Calculated properties

| Compound | Space group | Case | Theory | Remark | Result |
|---|---|---|---|---|---|
| Mg4Sc | I4/mmm | - | r²SCAN | - | unscreened free-electron (Drude) plasma energy 4.84 eV; minimum unscreened ħω_p over polarizations 4.47 eV; lowest plasmon frequency 11.64 eV; plasmonic quality factor −ε1/ε2 at 633 nm 0.72; solar energy absorption of an opaque layer 27 %; visible light transmission (VLT) through a 10 nm film 19 % |
| AlGa3PAs3 | R3m | at 2 GPa | GFN1-xTB (tight binding) | - | lowest zone-centre optic mode frequency (negative when imaginary) 39.53 cm^-1 |
| Ga6MnY | P4/mmm | - | r²SCAN | - | net magnetic moment μ 0.00 Bohr magnetons per atom |
| Hg4PbF10 | I4/m | - | r²SCAN | - | Pb 6s orbital occupancy per atom 1.9; occupied Pb 6s band center relative to the valence band maximum -4.13 eV; Pb 6p orbital occupancy per atom 0.7; occupied Pb 6p band center relative to the valence band maximum -3.41 eV; Hg 5d orbital occupancy per atom 9.9; occupied Hg 5d band center relative to the valence band maximum -4.20 eV |
| AlSr3As3 | Cmce | strontium vacancy, 8f (0, 0.17, 0.15), growth conditions giving the lowest defect formation energy | r2SCAN+rVV10 with HSE06 band edges | further charges may be stable | defect formation energy E^f for a mid-gap Fermi level 1.78 eV |
| RbAgHfSe3 | Cmcm | carriers: holes, per-atom: 0.1 | r²SCAN | - | SC transition temperature (r2SCAN, hole-doped, 0.1 h⁺/atom) 0.7 K; r2SCAN-based critical temperature for superconductivity in anisotropic theory under p-type doping of 0.1 holes per atom 1.2 K; r2SCAN electron-phonon coupling constant λ at a doping of 0.1 holes per atom 0.48; ω_log (r2SCAN, 0.1 holes/atom) 7.1 meV |
| (100)-oriented C4H6HgN8 surface | I4_1/a | outermost layer half a plane of N, subsurface CH | r2SCAN+rVV10 | - | surface energy 0.47 J m-2 |
| CrRh6Au | P4/mmm | - | MS-PBEl | - | calculated band-gap energy 0.00 eV |